Simulation summary

- iron diantimonide (FeSb₂) (I4/mcm, No. 140): SCAN magnetic moment 2.61 μB/formula unit
- SnC₂SbH₇ (R3m, No. 160): r²SCAN+rVV10 magnetic moment 0.00 μB/formula unit
- Al2GeSe3Br2 (P-3m1): r²SCAN+D4 magnetic moment 0.00 μB/formula unit
- B19 AuTi: r2SCAN (remark: other calculations of this phase find no net moment) magnetic moment 1.15 μB/formula unit
- zircon-type gadolinium vanadate: r²SCAN+rVV10 magnetic moment 0.00 μB/formula unit
- Np₃HgCs₂S₈ (R3m, No. 160): r²SCAN+rVV10 magnetic moment 7.0 μB/formula unit
- ferric sulfide (Fe₂S₃) (C2/m, No. 12): PBEsol+SOC (remark: other calculations of this phase find no net moment) magnetic moment 2.48 μB/formula unit
- Rh3Cu2Ag2 (Amm2): r2SCAN magnetic moment 0.44 μB/formula unit
- Na₆Ge₂O₇ (C2, No. 5): r2SCAN magnetic moment 0.00 μB/formula unit
- Ir₆MnRe (P4/mmm, No. 123): r2SCAN magnetic moment 0.00 μB/formula unit
- La2MnO4 (Fmmm): r2SCAN (remark: another spin order may be lower) magnetic moment 4.67 μB/formula unit
- Ra2CuScO4 (P4/mmm): r2SCAN magnetic moment 0.00 μB/formula unit
- Cu₈Na₃Se₈ (R-3m, No. 166): r²SCAN+rVV10 magnetic moment 0.00 μB/formula unit
- WC-type ZrSe (P-6m2, No. 187): r2SCAN magnetic moment 0.00 μB/formula unit
- AlZr₃C₂ MAX phase: r2SCAN magnetic moment 0.00 μB/formula unit
- Ba3SrI4F4 (P4mm): r2SCAN magnetic moment 0.00 μB/formula unit